Computed values

LaMg$_2$Sb$_2$ (lanthanum magnesium antimonide) [P$\bar{3}$m1, no. 164] by r²SCAN -> temperature coefficient of resistance (TCR) at 300 K 0.34 % per K, volume resistivity at 77 K 14 μΩ-cm, 300 K resistivity of a 8 nm line along the most conductive of the three axes 59 μΩ-cm, current-weighted average electron MFP ⟨ℓ⟩ at 300 K 4.2 nm, Drude relaxation time at 300 K 7.5 fs, electronic thermal conductivity from the Wiedemann–Franz law at 300 K 12 W m⁻¹ K⁻¹
K$_2$LiGdCl$_6$ (potassium lithium gadolinium chloride) [Fm$\bar{3}$m, no. 225] by r²SCAN+rVV10 shifted to the HSE06 gap -> static refractive index n(0) 1.64, optical dielectric constant 2.69, refractive index at 589 nm 1.66, Abbe number 51, lowest photon energy with direct absorption coefficient α$_{dir}$ ≥ 1 μm⁻¹ 6.25 eV, calculated absorption edge offset above E$_g$ 0.08 eV
Mg$_3$CrN$_4$ (magnesium chromium nitride) [Pmn2$_1$, no. 31], CB electrons by r²SCAN + spin-orbit coupling -> S (900 K, doping 1e+18 cm⁻³) -830 μV K⁻¹, S (900 K, doping 1e+19 cm⁻³) -632 μV K⁻¹, S (900 K, doping 1e+20 cm⁻³) -433 μV K⁻¹, S (900 K, doping 1e+21 cm⁻³) -235 μV K⁻¹
Y-Pt-Al compound YPt$_5$Al$_2$ [I4/mmm, no. 139] by r²SCAN -> temperature coefficient of resistance (TCR) at 300 K 0.36 % per K, volume resistivity at 77 K 1.9 μΩ-cm, 300 K resistivity of a 8 nm line along the most conductive of the three axes 37 μΩ-cm, current-weighted average electron MFP ⟨ℓ⟩ at 300 K 27 nm, Drude relaxation time at 300 K 28 fs, electronic thermal conductivity from the Wiedemann–Franz law at 300 K 71 W m⁻¹ K⁻¹